Simulation summary

Crystal & Space group & Theory & Bulk/shear modulus ratio & Longitudinal acoustic velocity [km s⁻¹] & Transverse acoustic velocity [km s⁻¹] & Mean sound speed [km s⁻¹] & T$_D$ [K] & Glass limit of κ$_{lat}$ [W/mK] \\
\hline
GdTaO4 & P2/c & r²SCAN & 2.14 & 5.41 & 2.90 & 3.24 & 415 & 1.2 \\